First-principles data

| crystal | space group | theory | total spin moment per formula unit [μB] |
|---|---|---|---|
| Ca8W7TeO32 | P-4 | r2SCAN | 0.00 |
| Sr6PuO8 | Fm-3m | r2SCAN | 0.00 |